* zinc silicon nitride (R3m): PBEsol+D3(BJ) cell volume V (hexagonal axes) 123.4 Å³, number of formula units Z 3
* ordered ZnS0.4Se0.4Te0.2 (R3m): Stillinger-Weber (force field) cell volume V (hexagonal axes) 690.1 Å³, number of atoms in the cell 30
* Cs2AgPbBrCl5 (I4): r²SCAN cell volume V (20 atoms) 632.8 Å³
* ordered Ta0.5Nb0.5V2 (F-43m): r²SCAN cell volume V 359.9 Å³, number of atoms in the cell 24, volume per atom 15.00 Å³
* Al2Ti2O7 (Fd-3m): r²SCAN cell volume V 860.3 Å³, number of formula units Z 8
* LuBiCl6 (Pmn21): r2SCAN+rVV10 cell volume V 384.0 Å³, number of formula units Z 2
* Hf2TiSe6 (C2/m): r2SCAN+D3(BJ) cell volume V 433.3 Å³, number of formula units Z 2, volume per atom 24.07 Å³
* B1 magnesium telluride: mBEEF cell volume V (Z = 4) 207.8 Å³, volume per atom 25.97 Å³
* ordered InP0.5Sb0.5 (P-4m2): MACE-MPA-0+D3(BJ) (machine-learned potential) cell volume V (4 atoms) 120.4 Å³
* LaC6 (P63/mmc): GGA-PBEsol cell volume V (14 atoms) 153.0 Å³, volume per atom 10.93 Å³
* ZrMnFeP2 (F222): AM05 cell volume V (Z = 4) 252.8 Å³
* LaTi2AlC (P4/mmm): r²SCAN cell volume V 95.00 Å³, number of formula units Z 1
* FeAl5 (Pmma): r²SCAN cell volume V (12 atoms) 180.7 Å³
* copper cobalt tin selenide (I-4): r²SCAN cell volume V 361.8 Å³, number of atoms in the cell 16
* Sr24W7SeO48 (P-1): r2SCANh cell volume V (Z = 1) 1126 Å³
* K4NaBa (P4mm): revTPSS cell volume V (6 atoms) 397.4 Å³, volume per atom 66.23 Å³
* 4H-Si (P63/mmc): vdW-DF-C09 cell volume V (8 atoms) 164.9 Å³
* ZrGe2SiO8 (Pmmm): r²SCAN cell volume V 119.3 Å³, number of atoms in the cell 12, volume per atom 9.946 Å³
* RbTlCl (Pmma): r2SCAN+rVV10 cell volume V 373.0 Å³, number of atoms in the cell 12
* CuBe2GaTe4 (I-42m): HSE06+D3 cell volume V (Z = 2) 378.7 Å³
* PbMg4TeS2Se2 (Cm): GGA-PBEsol cell volume V (Z = 2) 442.9 Å³, volume per atom 22.15 Å³
* Hf2AlN (R3m): r²SCAN cell volume V (hexagonal axes, Z = 3) 186.9 Å³
* pyrite-type silicon diarsenide (Pa-3): BLYP cell volume V (Z = 4) 247.7 Å³
* KLi2YCl6 (R3): r2SCAN+rVV10 cell volume V (hexagonal axes, 30 atoms) 720.6 Å³